Crystal; Symmetry; System; Theory; Result
NdAlGe (neodymium aluminum germanide); I4₁md; -; r²SCAN, with independent particles; "optical constant k of the film at 193 nm 2.33; index of refraction of the film at 193 nm 1.15; thickness giving an optical density (OD) of 3 at a wavelength of 193 nm 48 nm"
Ca₂CoRhO₆ (calcium cobalt rhodium oxide); P1̄; (010) facet, outermost layer a half layer of Co, subsurface O; r²SCAN; WF 4.3 eV
Zr2Pt2GaSb; I-42d; N on Sb's site, in the growth that favours it most; r²SCAN with HSE06 band edges; "energy of formation for net charge 0 with the electron chemical potential at the VBM 5.34 eV; energy of formation for net charge -1 with the electron chemical potential at the VBM 6.11 eV; energy of formation for net charge -2 with the electron chemical potential at the VBM 7.20 eV; energy of formation for net charge -3 with the electron chemical potential at the VBM 8.37 eV; energy of formation for net charge -4 with the electron chemical potential at the VBM 9.72 eV"
C₁₅H₁₃Br₂MnN₃; P1̄; -; r²SCAN+rVV10; "bandgap pressure coefficient αP -70.7 meV/GPa; calculated band gap volume deformation potential 0.92 eV; calculated volume deformation potential of the minimum direct band gap 0.89 eV; logarithmic volume derivative of the magnetic moment 0.01; bulk modulus under hydrostatic loading 13.0 GPa"
LiVSeS; P63mc; -; r²SCAN shifted to the HSE06 gap; "ordinary refractive index at 589 nm 3.04; refractive index at 589 nm for light polarized along c 2.93"
Ti₄IrS₈ (titanium iridium sulfide); C2/m; -; r²SCAN; "Ti 3d PDOS at EF (states/eV/Ti atom) 1.00; Ir 5d PDOS at EF (states/eV/Ir atom) 0.83; S 3p PDOS at EF (states/eV/S atom) 0.12"
Ca₂HfPt₇P₃ (calcium hafnium platinum phosphide); I4̄m2; -; r²SCAN; "EFG tensor eigenvalue Vzz for Ca -0.63 ×10²¹ V/m²; ηQ(Ca) 0.24; size of the Ca NMR quadrupolar coupling CQ 0.621 MHz; highest NQR transition frequency for Ca 0.132 MHz; EFG tensor eigenvalue Vzz for Hf -1.86 ×10²¹ V/m²; ηQ(Hf) 0.00"
alpha-PbO2-type zinc fluoride; -; at 300 K; r²SCAN; "cubic force at classical thermal amplitudes (% of harmonic) 21; Γ_4ph as a percentage of Γ_total for heat-carrying phonons 8; tunnelling contribution as a percentage of thermal conductivity 11"